Calculated properties

With GAM, we obtain for Y2AsSb (R-3m) a unit cell volume (hexagonal axes) of 331.8 Å³, a number of atoms in the cell of 12 and a volume per atom of 27.65 Å³.
With r²SCAN, we obtain for La3Mg2SbO9 (P21/c) a unit cell volume of 761.4 Å³ and a number of formula units Z of 4.
Calculations on orthorhombic ZrVW (Imma, orthorhombic) with PET-MAD-S 1.6 (machine-learned potential) yield a unit cell volume (Z = 4) of 211.6 Å³ and a volume per atom of 17.64 Å³.
Calculations on Cd2Zn2S3Se (Pm) with PET-OMat-S (machine-learned potential) yield a unit cell volume (8 atoms) of 191.3 Å³ and a volume per atom of 23.91 Å³.